DFT results

According to r2SCAN+rVV10 with HSE06 band edges, a PtSn2(111) contact to RbErO2(10-14) (remark: this method failed a lab check: a barrier's change between two metals on one substrate; 4f levels left out) has an Ec − EF at the interface of 2.19 eV and an EF − Ev at the interface of 2.90 eV. According to r2SCAN+rVV10 with HSE06 band edges, I4/mcm Ir3Si(001) on Fm-3m CaF2(110) (remark: this method failed a lab check: a barrier's change between two metals on one substrate) has an Ec − EF at the interface of 4.56 eV and an EF − Ev at the interface of 4.93 eV. At the r2SCAN with HSE06 band edges level, the Si(100)/Pt2Si interface, with segregated In (remark: this method failed its lab check) shows an Ec − EF at the interface of 0.59 eV and an EF − Ev at the interface of 0.53 eV. At the r2SCAN with HSE06 band edges level, HfGe on AlGaAs2(110) (remark: this method failed its lab check) shows an Ec − EF at the interface of 0.82 eV and an EF − Ev at the interface of 0.92 eV. According to r2SCAN+rVV10 with HSE06 band edges, Fm-3m TbAs(100) on Pnma BaCeO3(010) (remark: this method failed a lab check: a barrier's change between two metals on one substrate; 4f levels left out) has an Ec − EF at the interface of 1.12 eV and an EF − Ev at the interface of 2.78 eV. According to r2SCAN+rVV10 with HSE06 band edges, a TiAl(110) contact to ZnAl2O4(100) (remark: this method failed a lab check: a barrier's change between two metals on one substrate) has an Ec − EF at the interface of 2.28 eV and an EF − Ev at the interface of 3.76 eV. According to r2SCAN+rVV10 with HSE06 band edges, single-layer PdS2/Au(110) (remark: this method failed a lab check: a barrier's change between two contacts, against spectra) has an Ec − EF at the interface of 0.499 eV and an EF − Ev at the interface of 1.738 eV. At the r2SCAN with HSE06 band edges level, the AlP(110)/La2Ni3 interface (remark: this method failed its lab check) shows an Ec − EF at the interface of 0.63 eV and an EF − Ev at the interface of 1.63 eV. At the r2SCAN+rVV10 with HSE06 band edges level, P63/mmc Co(0001) on F-43m InAs(110) (remark: this method failed a lab check: a barrier's change between two metals on one substrate) shows an Ec − EF at the interface of -0.50 eV and an EF − Ev at the interface of 0.79 eV. At the r2SCAN with HSE06 band edges level, the Ge(111)/OsB2 interface (remark: this method failed its lab check) shows an Ec − EF at the interface of 0.52 eV and an EF − Ev at the interface of 0.13 eV. At the r2SCAN+rVV10 with HSE06 band edges level, a RuO2(110) contact to LiBr(100) (remark: this method failed a lab check: a barrier's change between two metals on one substrate) shows an Ec − EF at the interface of 4.34 eV and an EF − Ev at the interface of 1.80 eV. According to r2SCAN with HSE06 band edges, AuAl2 on 4H-SiC(0001) (remark: this method failed its lab check) has an Ec − EF at the interface of 1.74 eV and an EF − Ev at the interface of 1.40 eV. According to r2SCAN+rVV10 with HSE06 band edges, single-layer SnO/Zn(10-10) (remark: this method failed a lab check: a barrier's change between two contacts, against spectra) has an Ec − EF at the interface of 1.77 eV and an EF − Ev at the interface of 2.21 eV. According to r2SCAN with HSE06 band edges, the GaN(000-1)/Lu3Si5 interface (remark: this method failed its lab check) has an Ec − EF at the interface of -0.20 eV and an EF − Ev at the interface of 3.35 eV. At the r2SCAN+rVV10 with HSE06 band edges level, a ZrRh3(100) contact to MgO(100) (remark: this method failed a lab check: a barrier's change between two metals on one substrate) shows an Ec − EF at the interface of 3.46 eV and an EF − Ev at the interface of 3.24 eV. According to r2SCAN+rVV10 with HSE06 band edges, a PrH2(110) contact to Sr2Sn(100) (remark: this method failed a lab check: a barrier's change between two metals on one substrate; 4f levels left out) has an Ec − EF at the interface of 0.20 eV and an EF − Ev at the interface of 0.33 eV. At the r2SCAN with HSE06 band edges level, InBi on 4H-SiC(0001) (remark: this method failed its lab check) shows an Ec − EF at the interface of 1.24 eV and an EF − Ev at the interface of 1.90 eV. According to r2SCAN with hybrid band edges, the amorphous Nd2O3–InP interface (remark: a learned potential made the glass; this method failed its lab check; 4f levels left out) has a CBO (Nd2O3 minus InP) of 2.23 eV and a VBO (barrier for holes from InP into Nd2O3) of 1.393 eV. According to r2SCAN+rVV10 with HSE06 band edges, single-layer PtS2/Bi(01-12) (remark: this method failed a lab check: a barrier's change between two contacts, against spectra) has an Ec − EF at the interface of 0.616 eV and an EF − Ev at the interface of 2.03 eV. At the r2SCAN+rVV10 with HSE06 band edges level, single-layer GaTe/Cu3Au(111) (remark: this method failed a lab check: a barrier's change between two contacts, against spectra) shows an Ec − EF at the interface of 0.57 eV and an EF − Ev at the interface of 1.553 eV. According to r2SCAN+rVV10 with HSE06 band edges, P4/mmm BaNb7O9(001) on P42/mnm TiO2(100) (remark: this method failed a lab check: a barrier's change between two metals on one substrate) has an Ec − EF at the interface of 0.462 eV and an EF − Ev at the interface of 2.91 eV. According to r2SCAN+rVV10 with HSE06 band edges, a NdSb(100) contact to Sr3BiN(100) (remark: this method failed a lab check: a barrier's change between two metals on one substrate; 4f levels left out) has an Ec − EF at the interface of 0.524 eV. According to r2SCAN+rVV10 with HSE06 band edges, a Mo3Ge(100) contact to Ca4P2O(001) (remark: this method failed a lab check: a barrier's change between two metals on one substrate) has an Ec − EF at the interface of 0.47 eV and an EF − Ev at the interface of 1.57 eV. At the r2SCAN+rVV10 with HSE06 band edges level, a hexagonal Co(0001) contact to MgO(100) (remark: this method failed a lab check: a barrier's change between two metals on one substrate) shows an Ec − EF at the interface of 3.56 eV and an EF − Ev at the interface of 3.13 eV. According to r2SCAN with HSE06 band edges, the ZnO(10-10)/InP3 interface (remark: this method failed its lab check) has an Ec − EF at the interface of -0.07 eV and an EF − Ev at the interface of 2.56 eV. At the r2SCAN with HSE06 band edges level, the diamond(100)/Pt2Ge interface (remark: this method failed its lab check) shows an Ec − EF at the interface of 4.56 eV and an EF − Ev at the interface of 0.74 eV. According to r2SCAN+rVV10 with HSE06 band edges, Tl(0001) in contact with Hf-ended SrHfO3(010) has an Ec − EF at the interface of 2.22 eV. According to r2SCAN+rVV10 with HSE06 band edges, a HoAs(100) contact to cubic CdSe(100) (remark: this method failed a lab check: a barrier's change between two metals on one substrate; 4f levels left out) has an Ec − EF at the interface of 0.04 eV and an EF − Ev at the interface of 1.35 eV. At the r2SCAN+rVV10 with HSE06 band edges level, Pt(111) in contact with ThO2(111) shows an Ec − EF at the interface of 3.28 eV. According to r2SCAN+rVV10 with HSE06 band edges, a Ti5Te4(100) contact to Ca2SiO4(010) (remark: this method failed a lab check: a barrier's change between two metals on one substrate) has an Ec − EF at the interface of 1.72 eV and an EF − Ev at the interface of 4.21 eV. At the r2SCAN with HSE06 band edges level, the AlN(000-1)/PtGe interface (remark: this method failed its lab check) shows an Ec − EF at the interface of 2.56 eV and an EF − Ev at the interface of 3.05 eV. At the r2SCAN+rVV10 with HSE06 band edges level, a Zr2Ni(110) contact to ThO2(111) (remark: this method failed a lab check: a barrier's change between two metals on one substrate) shows an Ec − EF at the interface of 1.48 eV and an EF − Ev at the interface of 4.56 eV.